Simulation summary

Compound  Space group  Functional  Result
triclinic C₂₀H₁₆  P1̄, triclinic  hybrid DFT (HSE06)  calculated smallest direct band-gap energy Eg,dir 3.71 eV; calculated SOC-corrected band gap 3.71 eV
orthorhombic potassium thorium fluoride K₅ThF₉  Cmc2₁, orthorhombic  hybrid DFT (HSE06)  calculated smallest direct band-gap energy Eg,dir 8.35 eV
monoclinic lithium tantalum oxide Li₅TaO₅  C2/m, monoclinic  hybrid DFT (HSE06)  calculated smallest direct band-gap energy Eg,dir 5.52 eV; calculated SOC-corrected band gap 5.36 eV; calculated lowest direct bandgap including spin-orbit interaction 5.43 eV
cubic francium sodium scandium bromide Fr₂NaScBr₆  Fm3̄m, cubic  hybrid DFT (HSE06)  calculated smallest direct band-gap energy Eg,dir 4.56 eV; calculated SOC-corrected band gap 4.44 eV; calculated lowest direct bandgap including spin-orbit interaction 4.46 eV
NaMnInBr4  P21/m  hybrid DFT (HSE06)  calculated smallest direct band-gap energy Eg,dir 3.98 eV
trigonal Ge₂TeO₆  P3̄1m, trigonal  hybrid DFT (HSE06)  calculated smallest direct band-gap energy Eg,dir 3.19 eV
Ba2CoTaO6  Immm  hybrid DFT (HSE06)  calculated smallest direct band-gap energy Eg,dir 2.45 eV; calculated SOC-corrected band gap 2.40 eV
monoclinic MgSi₄N₆  P2₁/m, monoclinic  DFT (r2SCAN)  calculated smallest direct band-gap energy Eg,dir 1.37 eV